Simulation summary

## ZnCoMg (No. 74)
r2SCAN results
ωp: 2.10 eV
RMS Fermi velocity: 2.69 ×10⁵ m/s
product of electrical resistivity ρ and carrier mean free path λ: 34.0 ×10⁻¹⁶ Ω m²
plasma frequency along the direction where it is lowest: 1.98 eV
max. plasma freq.: 2.27 eV
ρ × λ (best axis): 30.0 ×10⁻¹⁶ Ω m²

## RuLa₃C₃ (No. 63)
r2SCAN results
ωp: 1.96 eV
RMS Fermi velocity: 2.23 ×10⁵ m/s
product of electrical resistivity ρ and carrier mean free path λ: 30.7 ×10⁻¹⁶ Ω m²
plasma frequency along the direction where it is lowest: 1.36 eV
max. plasma freq.: 2.45 eV
ρ × λ (best axis): 20.7 ×10⁻¹⁶ Ω m²

## Th₂YP₃ (No. 71)
r2SCAN results
ωp: 4.95 eV
RMS Fermi velocity: 7.31 ×10⁵ m/s
product of electrical resistivity ρ and carrier mean free path λ: 15.0 ×10⁻¹⁶ Ω m²
plasma frequency along the direction where it is lowest: 4.80 eV
max. plasma freq.: 5.08 eV
ρ × λ (best axis): 14.6 ×10⁻¹⁶ Ω m²

## CoFeAcB₂ (No. 119)
r2SCAN results
ωp: 2.41 eV
RMS Fermi velocity: 2.92 ×10⁵ m/s
product of electrical resistivity ρ and carrier mean free path λ: 28.5 ×10⁻¹⁶ Ω m²
plasma frequency along the direction where it is lowest: 2.34 eV
max. plasma freq.: 2.53 eV
ρ × λ (best axis): 27.6 ×10⁻¹⁶ Ω m²